Computed values

intermetallic ZrMoAl6 [P4/mmm, No. 123] | r²SCAN | states at the Fermi level per eV per atom of its element (Zr 4d) 0.76 | states at the Fermi level per eV per atom of its element (Mo 4d) 0.73 | states at the Fermi level per eV per atom of its element (Al 3p) 0.11
Na2Rb2SeTe [P4mm, No. 99] | LDA | shear modulus (Hill average) 10.21 GPa | Young's modulus (Hill average) 26.61 GPa | elastic constant C11 41.24 GPa | elastic constant C12 8.54 GPa | elastic constant C13 17.35 GPa
Li3Ni4Sn2 [P-3m1] | r²SCAN | density 6.88 g/cm³ | energy above competing phases 69 meV/atom | cohesive energy 3.51 eV/atom | states at Fermi level 0.54 per eV per atom
LuPO4 [I41/a] | r²SCAN | field gradient Vzz (Lu) -1.96 ×10²¹ V/m² | field gradient's asymmetry (Lu) 0.00 | quadrupole coupling size (Lu) 165 MHz | highest NQR line (Lu) 35.4 MHz | field gradient Vzz (P) 1.65 ×10²¹ V/m² | field gradient's asymmetry (P) 0.00
TiRh [P4/mmm], +3% uniaxial strain along [001] | TM (remark: doubtful: the average over energy may be far from the value at the Fermi level itself, and can even change the other way) | density of states within about 0.2 eV of the Fermi level 1.185 states/eV per atom
Al2In3P4Sb [R3m, No. 160], +1.5% biaxial strain in the (0001) plane | r²SCAN | lattice constant a 4.193 Å | lattice constant c 50.77 Å | density 4.150 g/cm³ | mean distance to the nearest neighbour 2.512 Å | shortest distance from Sb to its first shell of neighbours 2.647 Å | longest distance from Sb to its first shell of neighbours 2.716 Å
magnesium dimolybdate (MgMo2O7) [P2_1/c, No. 14], n-type conduction | HSE06 with spin–orbit coupling | Seebeck coefficient at 600 K (doping 1e+18 per cm³) -762 μV/K | Seebeck coefficient at 600 K (doping 1e+19 per cm³) -563 μV/K | Seebeck coefficient at 600 K (doping 1e+20 per cm³) -365 μV/K | Seebeck coefficient at 600 K (doping 1e+21 per cm³) -169 μV/K
Hf4C2SbS [P-6m2] | r²SCAN | nearest neighbours (Hf–C) 2.29 Å | nearest neighbours (Hf–S) 2.66 Å | nearest neighbours (Hf–Sb) 2.97 Å
rubidium vanadium oxide (RbV3O8) [P2_1/m, No. 11], (011)-oriented surface, O termination above O and O, from the bulk band edges | HSE06 | surface electron affinity 5.0 eV
intermetallic La2RhCu3Sn4 [P-4m2, No. 115] | r²SCAN | width of hyperbolic range 0.00 eV | mean interband ε2 from 800 to 2500 nm 32
calcium metastannate (CaSnO3) [Imma, No. 74], n-type conduction | HSE06 with spin–orbit coupling | Seebeck coefficient at 300 K (doping 1e+18 per cm³) -364 μV/K | Seebeck coefficient at 300 K (doping 1e+19 per cm³) -178 μV/K | Seebeck coefficient at 300 K (doping 1e+20 per cm³) -52 μV/K
Ca2NiWO6 [P21/c], at 300 K | r2SCAN+U | median free path (heat carriers) 33 nm | median speed (heat carriers) 3.2 km/s | median lifetime (heat carriers) 9.1 ps
rutile titanium(IV) oxide, Sn_i diffusion, charge state +4 | r²SCAN | migration barrier (along [1 0 0]) 1.55 eV | upper bound on the migration barrier (within the (0 0 1) plane) 1.72 eV | upper bound on the migration barrier (in all three dimensions) 1.91 eV
intermetallic YNiIn6 [P4/mmm, No. 123] | r²SCAN | states at the Fermi level 0.35 per eV per atom
F6GePd(0001) slab [R-3, No. 148], a half-occupied layer of Pd termination above 3 F, from the bulk band edges | r²SCAN | surface ionization energy 8.9 eV
Pd4Se(001) [P-42_1c] on NbTe2(20-1) [C2/m] | r2SCAN+rVV10 | work of separation 1.70 J/m² | shortest distance across 2.49 Å | contact potential -0.31 eV